Simulation summary

Task: estimate the DFT (PBEsol) result for trigonal SrMgPt2Si2 (P-3m1, trigonal).
Answer: volume of the conventional unit cell 113.2 Å³, number of atoms in the cell 6 and volume per atom 18.87 Å³

Q: What does r2SCAN+rVV10 give for tetragonal ZrRh2SnSb2 (P-42m, tetragonal)?
A: The unit cell volume (24 atoms) is 487.0 Å³ and the volume per atom is 20.29 Å³.

Task: estimate the r2SCAN meta-GGA result for trigonal PbZn5Se6 (P3m1, trigonal).
Answer: volume of the unit cell 298.4 Å³ and number of atoms in the cell 12

Task: estimate the SevenNet-0 (machine-learned potential) result for trigonal Ge3Si2C (P3m1, trigonal).
Answer: unit-cell volume 108.2 Å³ and number of atoms in the cell 6

Q: What does r2SCAN+D3(BJ) give for Sb2Se3 (C2/m)?
A: The volume of the unit cell (10 atoms) is 270.4 Å³ and the volume per atom is 27.04 Å³.

Q: What does DFT (PBE) give for cubic Cs2LiNdF6 (Fm-3m, cubic)?
A: The conventional cell volume is 751.2 Å³ and the number of formula units Z is 4.

Q: What does CHGNet 0.3.0 (machine-learned potential) give for orthorhombic TiVO4 (Cmmm, orthorhombic)?
A: The cell volume is 126.1 Å³ and the number of atoms in the cell is 12.

Q: What does r2SCAN+rVV10+SOC give for trigonal Pb2SnSTe2 (P3m1, trigonal)?
A: The unit cell volume (6 atoms) is 183.0 Å³.

Q: What does r2SCAN meta-GGA give for Mg2La8Ag4ZnCu (P2/m)?
A: The volume of the conventional unit cell is 447.2 Å³ and the number of formula units Z is 1.

Task: estimate the PET-OMat-S (machine-learned potential) result for monoclinic TiTaV2C4 (C2/m, monoclinic).
Answer: volume of the conventional unit cell 158.0 Å³, number of formula units Z 2 and volume per atom 9.877 Å³

Q: What does r2SCAN+rVV10 give for C24H20FeN10O2 (P-1)?
A: The unit cell volume (Z = 1) is 584.2 Å³ and the volume per atom is 10.25 Å³.

Task: estimate the PET-OMat-S (machine-learned potential) result for tetragonal Y2VPO8 (I-4m2, tetragonal).
Answer: unit cell volume (24 atoms) 312.8 Å³